Computed values

With r2SCAN, we obtain for Ba2Au7Ga [P-4m2, No. 115] a color coordinate L* of 80, a CIE a* of 0.00, a CIELAB b* (+ yellow, − blue) of 8 and a C* value in CIELAB color space of 8.
Calculations on RhPtAl [I4mm, No. 107] with r2SCAN yield a color coordinate L* of 80, a CIE a* of -1, a CIELAB b* (+ yellow, − blue) of 4 and a C* value in CIELAB color space of 4.
Calculations on ScRh4CuGa2 [P4/mmm] with r2SCAN yield a color coordinate L* of 77, a CIE a* of -4, a CIELAB b* (+ yellow, − blue) of 0.00 and a C* value in CIELAB color space of 4.
Calculations on Y6BiSb5 [C2/m, No. 12] with r2SCAN+rVV10 yield a color coordinate L* of 69, a CIE a* of 0.00, a CIELAB b* (+ yellow, − blue) of 1 and a C* value in CIELAB color space of 1.
Calculations on Mg6In2N [Fm-3m] with r2SCAN yield a color coordinate L* of 81, a CIE a* of 2, a CIELAB b* (+ yellow, − blue) of -6 and a C* value in CIELAB color space of 6.
Calculations on Sr2Ag5Zn4 [Fmmm, No. 69] with r2SCAN yield a color coordinate L* of 90, a CIE a* of -2, a CIELAB b* (+ yellow, − blue) of 9 and a C* value in CIELAB color space of 9.
Calculations on LaY4Al2 [R-3m, No. 166] with r2SCAN yield a color coordinate L* of 81, a CIE a* of -1, a CIELAB b* (+ yellow, − blue) of 3 and a C* value in CIELAB color space of 3.
Calculations on In3SbTe2 [Immm, No. 71] with r2SCAN+rVV10 yield a color coordinate L* of 80, a CIE a* of -4, a CIELAB b* (+ yellow, − blue) of -5 and a C* value in CIELAB color space of 6.